Simulation summary

We ran r²SCAN on Zr2Ir5Al (Pbam) and found that its real part of the dielectric function at 633 nm is 14 and its imaginary relative permittivity (2nk) at 633 nm is 21.

We ran r²SCAN on FeMo3S4 (P-1) and found that its mean atoms-in-molecules (AIM) basin volume for Fe is 12.0 Å³, its mean atoms-in-molecules (AIM) basin volume for Mo is 13.2 Å³ and its mean atoms-in-molecules (AIM) basin volume for S is 21.1 Å³.

We ran r2SCAN+D3(BJ)-ATM+SOC on SrScAlTeSe3 (Aem2) and found that its harmonic average of the effective mass of holes over crystal directions is 0.701 m_e.

We ran optB88-vdW on MgSnF6 (Fm-3m) (under 16 GPa pressure) and found that its calculated lowest direct bandgap is 5.747 eV.

We ran LDA on Mg2HfZrSb4 (P2/m) and found that its DOS within ~0.2 eV of EF is 0.300 states/eV per atom.

We ran HSE06 on AlIn3N2PAs (P1) (-2% uniaxial deformation along [001]) and found that its calculated lowest direct bandgap is 1.042 eV, its strain energy Es is 2.976 meV per atom and its longitudinal stress in uniaxial tension (+) or compression (−) is -2.476 GPa.

When Sr3TeSe2 (P-3m1) is calculated with HSE06, the calculated band gap is 2.53 eV.

We ran PET-OMAD-S (machine-learned potential) on AgGaTe2 (I-42d) and found that its G_VRH is 17.35 GPa, its modulus of elasticity (Hill average) is 46.23 GPa, its elastic constant C11 is 61.86 GPa, its elastic constant C12 is 39.34 GPa, its elastic constant C13 is 38.42 GPa and its elastic constant C33 is 57.93 GPa.

When LaMg3Al8 (P3m1) is calculated with r²SCAN, the optical reflectivity R at 450 nm is 77 %, the optical reflectivity R at 550 nm is 74 %, the optical reflectivity R at 633 nm is 74 % and the optical reflectivity R at 650 nm is 74 %.

We ran r2SCAN+U shifted to the HSE06 gap on monoclinic trirutile CrTa2O6 and found that its calculated absorption onset energy minus bandgap is 0.20 eV, its direct-transition absorption onset at α = 10 × 10⁴ cm⁻¹ is 1.64 eV and its ideal solar cell efficiency η (thickness L = 0.5 μm, direct absorption) is 25.9 %.

We ran r²SCAN on Fe2Pd4Cu3 (C2/m) and found that its product of resistivity and electron mean free path along the least favourable axis is 14.8 ×10⁻¹⁶ Ω m² and its degree of spin polarization of the current is 66 %.

We ran r²SCAN on Ca3LaRh8 (R3m) and found that its Ca 3d contribution to N(EF) in states per eV per Ca atom is 0.12, its La 5d contribution to N(EF) in states per eV per La atom is 0.20, its La 4f contribution to N(EF) in states per eV per La atom is 0.044 and its Rh 4d contribution to N(EF) in states per eV per Rh atom is 1.21.

We ran rVV10 on C5FeO5 (C2/c) ((001)-plane biaxial strain: +2%, cell clamped out of plane) and found that its strain energy Es is 0.861 meV per atom and its direction-averaged in-plane stress σip (positive for tension) is 0.389 GPa.

We ran r²SCAN on MnCuAl2 (P4/mmm) and found that its ΔHf is -0.28 eV atom⁻¹.

We ran HSE12s on WAl2 (Cmcm) and found that its softest optical mode frequency at q = 0 (negative if unstable) is 131.3 cm-1.

When Sn5Pb4Si3 (P3m1) (fixed Sn5Ge4Si3 cell) is calculated with PBEsol, the softest optical mode frequency at q = 0 (negative if unstable) is -35.19 cm-1.

When Tl2Zr2S5 (C2/c) is calculated with r2SCAN+rVV10, the E_above_hull is 68 meV per atom, the cohesive energy is 4.88 eV atom⁻¹, the ρ is 5.33 g cm⁻³ and the E_form (SOC) is -1.281 eV atom⁻¹.

We ran GW (G₀W₀@r2SCAN) on Ca4Al6O13 (I-43m) and found that its calculated band gap is 6.79 eV.

When Al(i) in Bi2Si2O7 (C2/m) is calculated with r2SCAN, against HSE06's band edges, the depth of the defect's deepest level from the nearer band edge is 1.30 eV.

We ran r2SCAN+rVV10 on C6H4Cl2N2NiS (Pmma) and found that its Vzz at the Ni nucleus is -3.37 ×10²¹ V/m², its (Vxx − Vyy)/Vzz at the Ni site is 0.06, its absolute value of the nuclear quadrupole coupling constant of nickel is 13.2 MHz, its highest Ni NQR frequency is 6.60 MHz, its Vzz at the N nucleus is -4.92 ×10²¹ V/m² and its (Vxx − Vyy)/Vzz at the N site is 0.79.

We ran r²SCAN on TaNbW (C2/m) and found that its optical reflectivity R at 450 nm is 52 %, its optical reflectivity R at 550 nm is 54 %, its optical reflectivity R at 633 nm is 55 % and its optical reflectivity R at 650 nm is 56 %.

We ran r²SCAN on VCr2Si (P42/mmc) and found that its NN Cr–Cr separation is 2.25 Å, its NN V–V separation is 2.26 Å and its Cr–Si nearest-neighbor distance is 2.54 Å.

When NaNb2PS10 (C2/c) is calculated with r2SCAN+rVV10, the Vzz at the Na nucleus is -1.07 ×10²¹ V/m², the (Vxx − Vyy)/Vzz at the Na site is 0.62, the absolute value of the nuclear quadrupole coupling constant of sodium is 2.70 MHz, the highest Na NQR frequency is 1.43 MHz, the Vzz at the P nucleus is 1.99 ×10²¹ V/m² and the (Vxx − Vyy)/Vzz at the P site is 0.68.

We ran r²SCAN on Ca2Ga2Al (C2/m) and found that its ΔHf is -0.51 eV atom⁻¹.